Simulation summary

Within r²SCAN with HSE06 band edges, a vanadium atom occupying a Ga lattice site in Bi<sub>3</sub>Ga<sub>5</sub>O<sub>12</sub> (space group Ia-3d, No. 230) (24d: 0.38, 0, 0.25) (remark: further charges may be stable) is found to have a ZPL energy for hole capture by the +1 charge state of 2.41 eV, a relaxation energy for hole capture in charge state +1 of 1.03 eV, an average phonon energy for hole capture in charge state +1 of 78 meV, a Huang–Rhys factor S (lower bound, hole capture, q = +1) of 13.2 and an E<sub>em</sub> (radiative h⁺ capture, initial charge +1) of 1.38 eV.
Within r²SCAN+rVV10 with HSE06 band edges, a vanadium atom occupying a Cd lattice site in Cd<sub>4</sub>BeSe<sub>5</sub> (space group I-4, No. 82) is found to have a ZPL energy for hole capture by the 0 charge state of 1.36 eV, a relaxation energy for hole capture in charge state 0 of 0.43 eV, an average phonon energy for hole capture in charge state 0 of 25 meV, a Huang–Rhys factor S (lower bound, hole capture, q = 0) of 17.5, a classical barrier for nonradiative hole capture in charge state 0 of 0.51 eV and an E<sub>em</sub> (radiative h⁺ capture, initial charge 0) of 0.93 eV.
A N atom occupying an O lattice site (NO) in Zr(PO<sub>4</sub>)F (space group C2/c, No. 15) (8f site at (0.16, 0.01, 0.41)) was studied in r²SCAN with HSE06 band edges, where its ZPL energy for electron capture by the 0 charge state equals 3.34 eV, its lattice reorganization energy λ (e⁻ capture, initial q = 0) equals 1.57 eV, its mean energy of the phonons coupled to electron capture by a center of charge 0 equals 78 meV, its lower bound on the electron–phonon coupling strength (Huang–Rhys S) for electron capture at defect charge 0 equals 20.0, its classical activation energy for non-radiative electron capture by a centre of charge 0 equals 0.50 eV and its emission peak energy for radiative electron capture in charge state 0 equals 1.77 eV.
Within r²SCAN with HSE06 band edges, a Cl atom occupying an O lattice site (ClO) in double perovskite NaCa<sub>2</sub>IO<sub>6</sub> (site multiplicity 4, Wyckoff letter e, coordinates 0.26 0.73 0.43) is found to have a ZPL energy for hole capture by the 0 charge state of 3.17 eV, a relaxation energy for hole capture in charge state 0 of 1.42 eV, an average phonon energy for hole capture in charge state 0 of 58 meV, a Huang–Rhys factor S (lower bound, hole capture, q = 0) of 24.3, a classical barrier for nonradiative hole capture in charge state 0 of 0.54 eV and an E<sub>em</sub> (radiative h⁺ capture, initial charge 0) of 1.75 eV.